Computed values

Crystal & Space group & Theory & Conduction-band conductivity mass m*$_{σ}$ based on HSE06 band energies [m0] \\
\hline
ordered Mg$_{0.5}$Cd$_{0.5}$Se & P$\bar{4}$m2 & a thermal average over PBEsol's bands (fitted to HSE06's) & 0.180 \\
ordered Ba$_{0.2}$Sr$_{0.8}$O & C2/m & a thermal average over PBEsol's bands (fitted to HSE06's) & 0.540 \\